First-principles data

Compound; Symmetry; Theory; Remark; Result
FeGaLa₂O₆; R3̄; PBEsol+U; not the ground state; magnetic moment 5.0 μB per formula unit
LaAgGeS4; Ama2; r2SCAN+rVV10; -; net magnetic moment 0.00 μB/formula unit
BaCu2O2; I41/amd; r2SCAN+rVV10; -; magnetic moment 0.00 μB/formula unit
VTlCl₃; P6₃/mmc; r2SCAN+rVV10; -; magnetic moment 0.00 μB/formula unit
NbHfO₄; P2₁/c; DFT-r2SCAN; the magnetic order is undecided; total spin moment per formula unit 1.00 μB
Fe₂Cs₃Br₉; R3̄c; DFT-r2SCAN; -; total spin moment 0.00 μB per formula unit
Te2I; P4/mmm; r2SCAN+rVV10; -; net moment 0.00 μB/formula unit
CuB₂O₄; C2/c; PBEsol+SOC; not the ground state; total spin moment 1.00 μB/formula unit
NbZr₂EuN₄; P6₃/mmc; DFT-r2SCAN; the magnetic order is undecided; net moment per formula unit 7.03 μB
MnOsO₄; Cmmm; rSCAN; doubtful; total spin moment per formula unit 1.70 μB
IrZr; Cmcm; DFT-PBE; -; net magnetic moment 0.00 μB per formula unit
VGdO₄; P4/nbm; DFT-HSE06; other calculations of this phase find no net moment; magnetic moment 7.00 μB per formula unit
spinel Sn₃N₄; Fd3̄m; r2SCANh; -; total spin moment 0.00 μB/formula unit
CoTa₃; P4/mmm; DFT-r2SCAN; -; magnetic moment 1.17 μB per formula unit
RuBiSrO₆; P3̄1c; DFT-r2SCAN; -; net moment 0.00 μB/formula unit
SnZnMo₂Ta₄; Pmmm; DFT-r2SCAN; -; magnetic moment per formula unit 0.00 μB
RuLuB₄; P6̄2m; DFT-PBE; -; net magnetic moment 0.00 μB/formula unit
Li₂KP; Fm3̄m; DFT-r2SCAN; -; net magnetic moment 0.00 μB per formula unit
BiPt₆Cr; P4/mmm; DFT-PBEsol; another spin order may be lower; net magnetic moment 3.49 μB per formula unit
YLiS₂; Pmmn; r2SCAN+rVV10; -; net moment 0.00 μB per formula unit
Th₅CeN₆; C2/m; DFT-r2SCAN; -; total magnetic moment 0.00 μB/formula unit
In₂Ba; P6₃/mmc; DFT-r2SCAN; -; magnetic moment 0.00 μB/formula unit
TlKSe; P4/nmm; DFT-HSE06; -; magnetic moment per formula unit 0.00 μB
CoCu3Al4; P4/mmm; DFT-r2SCAN; other calculations of this phase find no net moment; net magnetic moment 0.69 μB/formula unit